First-principles data

We ran r²SCAN on tetragonal LaAuSb2 [P4/nmm] and found that its formation energy is -0.87 eV per atom.
When rhombohedral Rb4CdP2 [R-3m] is calculated with r2SCAN+rVV10, the density is 3.09 g/cm³, the energy above competing phases is -63 meV/atom and the cohesive energy is 2.11 eV/atom.
We ran r²SCAN on triclinic LiSb3O4I2 [P1] and found that its magnetic moment is 0.00 μB per atom.
When hexagonal Pd4SiGe [P-6m2] is calculated with GGA-PBEsol, the formation energy is -0.50 eV per atom.
When vacancy-ordered double perovskite cesium hexachlororuthenate(IV) is calculated with GGA-PBE, the density is 3.28 g/cm³, the energy above competing phases is -70 meV/atom, the cohesive energy is 3.17 eV/atom and the states at Fermi level is 1.20 per eV per atom.
We ran r²SCAN on Li2Al3TaO8 [R-3m] and found that its calculated band gap is 4.61 eV.
We ran r²SCAN on monoclinic Ba2MgGa3 [Cm] and found that its formation energy is -0.42 eV per atom.
When cubic BaSrGaTaO6 [F-43m] is calculated with r²SCAN, the energy above competing phases is 8 meV/atom.
We ran r2SCAN+rVV10 on tetragonal Tl2ZnSnTe4 [I-42m] and found that its magnetic moment is 0.00 μB per atom.
We ran GGA-PBE on cassiterite (tin dioxide) (+3% biaxial strain in the (001) plane) and found that its electron effective mass is 0.19 electron masses. Measurements on unstrained SnO2 (P42/mnm) find an electron mass of 0.3 m_e (density-of-states).
When AlB2-type ScB2 [P6/mmm] (at 3 GPa) is calculated with PET-MAD-S 1.6 (machine-learned potential) (remark: without LO-TO splitting), the highest zone-center phonon is 724 cm⁻¹.
When hexagonal Li3Al [P6_3/mmc] (no spin) is calculated with r²SCAN, the density is 1.14 g/cm³, the cohesive energy is 2.12 eV/atom and the states at Fermi level is 0.44 per eV per atom.
We ran GGA-PBEsol on orthorhombic ErSc3O6 [Ibca] and found that its volume is 12.3 Å³ per atom.
We ran r2SCAN+U on monoclinic Mg4NCl5 [C2/c] and found that its density is 2.57 g/cm³.
When cubic YbPt3 [Pm-3m] is calculated with r²SCAN, the density is 18.69 g/cm³, the energy above competing phases is 38 meV/atom and the cohesive energy is 5.64 eV/atom.
We ran an optimally tuned hybrid with spin-orbit coupling on monoclinic BiAlO3 [Cm] and found that its calculated band gap is 3.21 eV.
When GaSb grown in a hydrogen ambient (10^−1 bar, 425 °C, anion share 0.75) with Zn at a doping level of 10^19.35 cm⁻³ and given a post-growth anneal at 425 °C is calculated with HSE (33% exact exchange) defect energies in mass action (remark: in holes, at the solubility limit), the log10 of the doping limit per cm³ is 20.30.
When trigonal Be5Sb2Br4 [P31m] is calculated with r2SCAN+rVV10, with polar phonons by Feynman's polaron, the mass of the electrons' large polaron is 0.576 mₑ.
When omega-titanium(10-10) surface (14.5 Å film) is calculated with MEAM (force field), the surface energy is 2.77 J/m². Experiment gives Ti (phase not stated) a mean surface energy of 1.7 J/m² (high temperature, printed temperature unit doubtful).
When zavaritskite (BiOF) [P4/nmm] is calculated with HSE, the calculated least direct gap is 4.46 eV. When it is measured, the band gap is 3.4 eV.
When tetragonal La2InSn2 [P4/mbm] is calculated with r²SCAN, the formation energy is -0.79 eV per atom.
When β-Sn [I41/amd] (at 1.5 GPa) is calculated with PET-MAD-S 1.6 (machine-learned potential), the lowest optical phonon at the zone centre (negative if imaginary) is 40.46 cm⁻¹.
We ran Boltzmann equation in r2SCAN on monoclinic Si3P2 [C2/m] (temperature: 300) and found that its mean lattice thermal conductivity at 300 K by the Boltzmann equation in r2SCAN is 39.35 W/(m K).
When tetragonal LiCd2AsI2 [I-4m2] is calculated with r2SCAN+rVV10, with polar phonons by Feynman's polaron, the mass of the electrons' large polaron is 0.200 mₑ.